r2SCAN+rVV10 run on C₁₀H₈Br₂CdCl₂N₂ in #14 finished: m_e* = 6.20 m_e
r2SCAN+rVV10 run on Cs3Sr2SnBr9 in P-3m1 finished: m_e* = 0.69 m_e
r²SCAN run on indium monosulfide in #166 finished: m_e* = 0.22 m_e [measured: InS (orthorhombic, Pnnm): electron mass = 0.4 m_e]
TPSS run on ordered In₀.₄Al₀.₆P in #119 finished: m_e* = 0.33 m_e